Within SevenNet-0 (machine-learned potential), NiPtSn2 (space group P-3m1) (on the lattice of NiPtBi2) is found to have a min. optical phonon freq. at Γ (imag. as negative) of 42.21 cm^-1.

Ge₇C (space group Amm2) (-0.8% biaxial strain parallel to (001)) was studied in r2SCAN, where its min. optical phonon freq. at Γ (imag. as negative) equals 60.46 cm^-1.

boron monoselenide (BSe) (space group R3̄m) was studied in r2SCAN+D3(BJ), where its min. optical phonon freq. at Γ (imag. as negative) equals 132.6 cm^-1, its κ_l,avg (300 K) equals 77.07 W m-1 K-1, its in-plane (⊥ c) lattice thermal conductivity at room temperature equals 113.5 W m-1 K-1, its phonon thermal conductivity along the c-axis at room temperature equals 4.284 W m-1 K-1 and its lattice thermal conductivity (κ_xx + κ_yy + κ_zz)/3 at room temperature with one isotope per element equals 162.6 W m-1 K-1.

Within r2SCAN, ordered Sc₃Al₀.₅Ga₀.₅Si₂ (space group C2/m) (+0.8% biaxial strain parallel to (001)) is found to have a min. optical phonon freq. at Γ (imag. as negative) of 87.96 cm^-1.

Within HSE06, Ga₂Ag₂LaSr (space group P3̄m1) (+2.4% [112̄0] uniaxial strain, lateral dimensions fixed) (remark: doubtful: it relaxed to a cell whose proportions differ from the given one's by over 8%) is found to have a min. optical phonon freq. at Γ (imag. as negative) of 70.16 cm^-1.

Al₄InBP₆ (space group P3m1) was studied in SevenNet-0 (machine-learned potential), where its min. optical phonon freq. at Γ (imag. as negative) equals 32.41 cm^-1.

C₂BrNO (space group P1̄) (external pressure of 4.5 GPa) was studied in r2SCAN+D3(BJ), where its min. optical phonon freq. at Γ (imag. as negative) equals 59.43 cm^-1.

Sn₂ZrS₃Se₃ (space group P3m1) was studied in HSE06+D3(BJ), where its min. optical phonon freq. at Γ (imag. as negative) equals 26.16 cm^-1.

MoTiSe4 (space group P-6m2) was studied in rVV10, where its min. optical phonon freq. at Γ (imag. as negative) equals 20.98 cm^-1.

Within PET-MAD-S 1.6+D3(BJ) (machine-learned potential), Zr2PbGeS6Se2 (space group Cm) (+1% biaxial strain in the (100) plane) is found to have a min. optical phonon freq. at Γ (imag. as negative) of 30.34 cm^-1.

ordered Ga₀.₂₅Al₀.₂₅In₀.₅Sb₀.₂₅As₀.₇₅ (space group Pmm2) was studied in PET-OMAD-S (machine-learned potential), where its min. optical phonon freq. at Γ (imag. as negative) equals 48.94 cm^-1.

bismuth oxyselenide (Bi₂O₂Se) (space group I4/mmm) ([001], [110] shear strain component = +1.5%) was studied in AM05, where its min. optical phonon freq. at Γ (imag. as negative) equals 50.27 cm^-1.

zirconium dodecaboride (ZrB₁₂) (space group Fm3̄m) (+2.4% biaxial strain parallel to (111)) was studied in r2SCAN, where its min. optical phonon freq. at Γ (imag. as negative) equals 170.2 cm^-1.

Within r2SCAN, CsRbBr2 (space group R-3m) (at 3 GPa) is found to have a min. optical phonon freq. at Γ (imag. as negative) of 72.69 cm^-1, an average high-frequency dielectric constant of 2.651, a direction-averaged n(0) of 1.628 and a birefringence (n_e − n_o) of 0.007.

Hf4GaSnN2 (space group P-6m2) was studied in MACE-MPA-0 (machine-learned potential), where its min. optical phonon freq. at Γ (imag. as negative) equals 47.37 cm^-1.

Within r2SCAN+D3(BJ), Rb₂SO₂F₄ (space group I4/mmm) is found to have a min. optical phonon freq. at Γ (imag. as negative) of 90.22 cm^-1, an average high-frequency dielectric constant of 2.128, a direction-averaged n(0) of 1.459 and a birefringence (n_e − n_o) of 0.001.

Within r2SCAN+rVV10, InSnCrF6 (space group P3) (remark: doubtful) is found to have a min. optical phonon freq. at Γ (imag. as negative) of 38.88 cm^-1.

Within r2SCAN, ScGe₂NbO₈ (space group I4̄) is found to have a min. optical phonon freq. at Γ (imag. as negative) of 155.7 cm^-1, a κ_l,avg (300 K) of 7.641 W m-1 K-1, an in-plane (⊥ c) lattice thermal conductivity at room temperature of 8.808 W m-1 K-1, a phonon thermal conductivity along the c-axis at room temperature of 5.307 W m-1 K-1 and a lattice thermal conductivity (κ_xx + κ_yy + κ_zz)/3 at room temperature with one isotope per element of 7.708 W m-1 K-1.

Within PBEsol, InGa₃AsBi₃ (space group Amm2) (+1% biaxial strain parallel to (001)) is found to have a min. optical phonon freq. at Γ (imag. as negative) of 26.47 cm^-1.

Within PBEsol, Pd₇V (space group I4/mmm) is found to have a min. optical phonon freq. at Γ (imag. as negative) of 110.2 cm^-1.

Within PET-OMAD-S (machine-learned potential), InLaSi₂ (space group P3̄m1) (-3% biaxial strain parallel to (112̄0)) is found to have a min. optical phonon freq. at Γ (imag. as negative) of 56.25 cm^-1.

Cu3Au-type Pt₃V (-1.5% uniaxial deformation along [001]) was studied in r2SCAN, where its min. optical phonon freq. at Γ (imag. as negative) equals 111.6 cm^-1.

Zn₂HgS₂Se (space group Imm2) was studied in Stillinger-Weber (force field), where its min. optical phonon freq. at Γ (imag. as negative) equals 64.41 cm^-1.

CsB₃S₅ (space group P1) was studied in r2SCAN, where its min. optical phonon freq. at Γ (imag. as negative) equals 53.79 cm^-1, its average high-frequency dielectric constant equals 3.805 and its direction-averaged n(0) equals 1.951.